Computed values

AcCd5 [P6/mmm] was studied in r²SCAN, where its D(EF) equals 0.36 per eV per atom. Ni4PtSe8 [C2/m] was studied in r²SCAN, where its D(EF) equals 0.56 per eV per atom.